Computed values

1. DyRb₂Te₄Y (space group P2/m): r2SCAN+rVV10 electron occupation of the 4p subshell per rubidium atom 6.0, normalized first moment of the occupied Rb 4p projected density of states about the VBM -11.20 eV, electron occupation of the 5d subshell per dysprosium atom 1.8, electron occupation of the 4d subshell per yttrium atom 1.8, electron occupation of the 5s subshell per tellurium atom 1.7, normalized first moment of the occupied Te 5s projected density of states about the VBM -10.07 eV
2. F₆FeSbTl₂ (space group P2₁/m): r2SCAN+U+rVV10 zz component of the Tl electric-field-gradient tensor in its principal axis system 7.62 ×10²¹ V/m², EFG asymmetry parameter η at the Tl site 0.97, zz component of the Fe electric-field-gradient tensor in its principal axis system 15.1 ×10²¹ V/m², EFG asymmetry parameter η at the Fe site 0.13, zz component of the Sb electric-field-gradient tensor in its principal axis system -62.6 ×10²¹ V/m², EFG asymmetry parameter η at the Sb site 0.05